First-principles data

* lutetium aluminum carbide LuAl₃C₃ [P6₃/mmc, no. 194], negative charge carriers (e⁻): r2SCAN + SOC (remark: The undoped crystal's own electrons and holes change the coefficient by 10 μV/K or more up to 10¹⁹ per cm³ at 600 K and up to 10¹⁹ at 900 K, and the second set's often at heavier doping and lower temperature too. Those values hang on the gap, and on giving electrons and holes the same relaxation time. r2SCAN usually makes a gap too narrow. HSE06 gives these bands a gap of 0.70 eV) highest power factor over relaxation time (300 K) 11 ×10¹⁰ W/(m K² s), highest power factor over relaxation time (600 K) 30 ×10¹⁰ W/(m K² s), highest power factor over relaxation time (900 K) 56 ×10¹⁰ W/(m K² s)
* VRu₂Rh₈ intermetallic [C2/m, no. 12]: r2SCAN volume 13.6 Å³/atom